Simulation summary

antifluorite dilithium selenide by PBEsol => unit cell volume 210.3 Å³, number of formula units Z 4
Mg2LaNbO6 (magnesium lanthanum niobium oxide) [R3] by LDA => unit cell volume (hexagonal axes, Z = 3) 345.1 Å³, volume per atom 11.50 Å³
Ga4TeSe2S [Cm] by rVV10 => unit cell volume 421.9 Å³, number of formula units Z 2
intermetallic PdCuAu6 [I4/mmm] by PBEsol (remark: doubtful: it relaxed to a cell whose proportions differ from the given one's by over 8%) => unit cell volume (16 atoms) 256.1 Å³
SrCaHgGe [I-4m2] by MACE-MPA-0 (machine-learned potential) => unit cell volume 224.5 Å³, number of atoms in the cell 8
Be2(BO3)(OH) [Pbca] by LDA => unit cell volume (Z = 8) 499.8 Å³
Ba2OSe [P3121] by r2SCAN+rVV10 => unit cell volume 396.0 Å³, number of atoms in the cell 12
wurtzite BeO [P63mc] by SevenNet-0 (machine-learned potential) => unit cell volume (Z = 2) 28.03 Å³
Sr2MgIn2N4 (strontium magnesium indium nitride) [P21/c] by r2SCAN => unit cell volume (36 atoms) 589.3 Å³, volume per atom 16.37 Å³
BaSrTeSe [R3m] by r2SCAN+rVV10 => unit cell volume (hexagonal axes) 437.6 Å³, number of atoms in the cell 12
intermetallic Ti5VRh6 [Immm] by r2SCAN => unit cell volume (24 atoms) 350.2 Å³, volume per atom 14.59 Å³
YFe2O4 [P2/c] by r2SCAN => unit cell volume 181.9 Å³, number of formula units Z 2
Ga4AlAsSb4 [R3m] by r2SCAN => unit cell volume (hexagonal axes, 30 atoms) 833.0 Å³
PtAg [Pmmn] by EAM (force field) => unit cell volume 62.03 Å³, number of formula units Z 2
CBrN [R3m] by LDA => unit cell volume (hexagonal axes, 9 atoms) 171.8 Å³
Hf2CBi [P63/mmc] by vdW-DF-cx => unit cell volume 142.7 Å³, number of atoms in the cell 8, volume per atom 17.84 Å³